First-principles data

Fr2NiF4 (I4/mmm)
functional: r2SCAN+U
electron DOS effective mass: 8.9 mₑ
conduction band effective density of states N_c at 300 K: 6.7e+20 cm⁻³
energy separation to the next conduction band of the same spin: 0.34 eV
hole effective mass: 7.0 mₑ
m*_DOS,h: 15 mₑ
valence band effective density of states N_v at 300 K: 1.4e+21 cm⁻³